Computed values

Formula	Space group	System	Method	Remark	Result
Co2AuSn	P4/mmm	-2% biaxial strain in the (100) plane	PET-OMat-S (machine-learned potential)	-	energy relative to the unstrained cell 9.447 meV/atom; mean in-plane stress, positive in tension -5.459 GPa
B2 iron monosilicide	-	+1% biaxial strain in the (110) plane	DFT-LDA	-	energy relative to the unstrained cell 2.685 meV/atom; mean in-plane stress, positive in tension 4.328 GPa
La2Ag2O5	C2/m	-3% biaxial strain in the (100) plane	GGA-PBEsol	doubtful	energy relative to the unstrained cell 18.85 meV/atom
Hf2PbCaO6	Imm2, No. 44	+3% biaxial strain in the (100) plane	GGA-PBEsol	doubtful: two programs disagree under PBEsol	energy relative to the unstrained cell 22.76 meV/atom
Al3W3Nb2TaTi3	Imm2, No. 44	+2% biaxial strain in the (001) plane, other dimensions held	GGA-PBEsol	-	energy relative to the unstrained cell 15.10 meV/atom; mean in-plane stress, positive in tension 7.223 GPa
ordered Zr0.5Ti0.5Te2	P2/m, No. 10	-1.2% biaxial strain in the (100) plane	r²SCAN+D3(BJ)	-	energy relative to the unstrained cell 2.833 meV/atom; mean in-plane stress, positive in tension -1.181 GPa
ordered Sn0.5Ge0.25Si0.25	P-4m2, No. 115	-1.5% biaxial strain in the (001) plane	PET-OMAD-S (machine-learned potential)	-	energy relative to the unstrained cell 3.116 meV/atom; mean in-plane stress, positive in tension -1.209 GPa
Ru2ZrSi	Fm-3m, No. 225	-1% uniaxial strain along [001]	r²SCAN	-	energy relative to the unstrained cell 1.744 meV/atom; uniaxial stress, positive in tension -3.685 GPa
Cu2SrO2	I41/amd, No. 141	+0.75% uniaxial strain along [110]	rigid-ion Morse (force field)	doubtful: it relaxed to a cell whose proportions differ from the given one's by over 8%	energy relative to the unstrained cell 0.108 meV/atom; uniaxial stress, positive in tension 0.346 GPa
Au5AgPt2	I4/mmm, No. 139	-2% uniaxial strain along [110]	PET-OMAD-S (machine-learned potential)	-	energy relative to the unstrained cell 1.053 meV/atom; uniaxial stress, positive in tension -1.025 GPa
BaB2GeO6	R-3, No. 148	+0.75% uniaxial strain along [0001]	r²SCAN	-	energy relative to the unstrained cell 0.154 meV/atom; uniaxial stress, positive in tension 0.581 GPa
Cr7Mo	I4/mmm, No. 139	-1% biaxial strain in the (001) plane	MACE-MPA-0 (machine-learned potential)	-	energy relative to the unstrained cell 4.145 meV/atom; mean in-plane stress, positive in tension -5.388 GPa
IrNiPd4	Amm2	-0.75% biaxial strain in the (001) plane	MACE-MPA-0 (machine-learned potential)	-	energy relative to the unstrained cell 1.419 meV/atom; mean in-plane stress, positive in tension -2.102 GPa
PdPt5Ta4	P4/mmm, No. 123	+4.5% uniaxial strain along [100], other dimensions held	r²SCAN	doubtful	energy relative to the unstrained cell 34.59 meV/atom
ordered Ga0.2Al0.8N	I-4, No. 82	+3% uniaxial strain along [110]	PBEsol+D3(BJ)	-	energy relative to the unstrained cell 7.162 meV/atom; uniaxial stress, positive in tension 7.323 GPa
CsCl-type InRh	Pm-3m, No. 221	-2% biaxial strain in the (001) plane	HSE03	doubtful	energy relative to the unstrained cell -3.964 meV/atom
cubic dimagnesium silicide	-	+2% uniaxial strain along [111], other dimensions held	PET-OMat-S (machine-learned potential)	-	energy relative to the unstrained cell 3.121 meV/atom; uniaxial stress, positive in tension 2.186 GPa
CuBi	Pmma	+2% biaxial strain in the (001) plane	rev-vdW-DF2	-	energy relative to the unstrained cell 7.148 meV/atom; mean in-plane stress, positive in tension 2.587 GPa
β-cristobalite silicon dioxide	I-42d, No. 122	+0.8% biaxial strain in the (001) plane	GGA-PBEsol	-	energy relative to the unstrained cell 0.161 meV/atom; mean in-plane stress, positive in tension 0.322 GPa
zincblende gallium(III) nitride	-	-1.2% biaxial strain in the (110) plane	Stillinger-Weber (force field)	-	energy relative to the unstrained cell 4.075 meV/atom; mean in-plane stress, positive in tension -4.680 GPa
W2SrO6	C2/m, No. 12	-1.5% biaxial strain in the (001) plane	GGA-PBEsol	-	energy relative to the unstrained cell 5.709 meV/atom; mean in-plane stress, positive in tension -4.471 GPa
Nb3Sb	Pm-3n	+1.2% biaxial strain in the (110) plane	PET-MAD-S 1.6 (machine-learned potential)	-	energy relative to the unstrained cell 4.753 meV/atom; mean in-plane stress, positive in tension 3.323 GPa
Ga2Na2OSe3	C2, No. 5	+1% uniaxial strain along [010]	PET-OMat-S (machine-learned potential)	-	energy relative to the unstrained cell 0.266 meV/atom; uniaxial stress, positive in tension 0.369 GPa
IrSr2H5	I4mm, No. 107	+3.6% uniaxial strain along [001]	PBEsol+D3(BJ)	-	energy relative to the unstrained cell 4.471 meV/atom; uniaxial stress, positive in tension 3.110 GPa